Calculated properties

## F₄Pb (space group I4/mmm)
optB86b-vdW results
D_calc: 6.27 g/cc
decomposition energy ΔEd (compound minus competing phases): 27 meV per atom
observed: density 6.7 g/cm³ (tetragonal, 298 K)